Simulation summary

CuPt-ordered Ga2AsP (space group R3m), at 300 K; DFT (r2SCAN); phonon thermal conductivity: 42 W/mK; κL (isotopically pure): 43 W/mK; phonon thermal conductivity κph in grains of size 100 nm: 14 W/mK; thermal diffusivity of the lattice: 24 mm²/s; CV/V: 1.74 MJ/(m³ K); anharmonic phonon line width in % of frequency (heat-capacity-weighted average): 0.56; vs expt.: GaP0.5As0.5 (alloy, F-43m): thermal conductivity = 0.14 W/(cm K), or 14 W/(m K) (polycrystal, 273 K, Te-, Se- or Si-doped, n = 2-4e18 cm-3)
CsSmO2 (space group P6_3/mmc), T/K = 600; DFT (r2SCAN); a-axis phonon thermal conductivity κph: 3.3 W/mK; κph ∥ b: 3.3 W/mK; lattice thermal conductivity along the c axis: 2.0 W/mK
BaZn2As2 (space group P-3m1), T/K = 300; DFT (r2SCAN); a-axis phonon thermal conductivity κph: 4.6 W/mK; κph ∥ b: 4.6 W/mK; lattice thermal conductivity along the c axis: 3.1 W/mK
CaBiSbO6 (space group P-31c), T/K = 300; DFT (r2SCAN); phonon thermal conductivity: 7.3 W/mK; κL (isotopically pure): 7.4 W/mK; phonon thermal conductivity κph in grains of size 100 nm: 4.6 W/mK; thermal diffusivity of the lattice: 3.2 mm²/s; CV/V: 2.26 MJ/(m³ K); anharmonic phonon line width in % of frequency (heat-capacity-weighted average): 1.2
BaNiF5 (space group P2_12_12_1), T/K = 600; r2SCAN+U; phonon thermal conductivity: 0.96 W/mK; κL (isotopically pure): 0.96 W/mK; phonon thermal conductivity κph in grains of size 100 nm: 0.90 W/mK; thermal diffusivity of the lattice: 0.33 mm²/s; CV/V: 2.92 MJ/(m³ K); anharmonic phonon line width in % of frequency (heat-capacity-weighted average): 6.8
YAsS3 (space group Ama2), T/K = 300; r2SCAN+rVV10; a-axis phonon thermal conductivity κph: 1.4 W/mK; κph ∥ b: 1.4 W/mK; lattice thermal conductivity along the c axis: 0.97 W/mK
Mn2TiS4 (space group C2/m), T/K = 300; DFT (r2SCAN); phonon thermal conductivity: 2.7 W/mK; κL (isotopically pure): 2.7 W/mK; phonon thermal conductivity κph in grains of size 100 nm: 2.1 W/mK; thermal diffusivity of the lattice: 1.3 mm²/s; CV/V: 2.11 MJ/(m³ K); anharmonic phonon line width in % of frequency (heat-capacity-weighted average): 3.6
MgGaRhO4 (space group P4_122), T/K = 300; DFT (r2SCAN); phonon thermal conductivity: 32 W/mK; κL (isotopically pure): 32 W/mK; phonon thermal conductivity κph in grains of size 100 nm: 11 W/mK; thermal diffusivity of the lattice: 11 mm²/s; CV/V: 2.82 MJ/(m³ K); anharmonic phonon line width in % of frequency (heat-capacity-weighted average): 0.88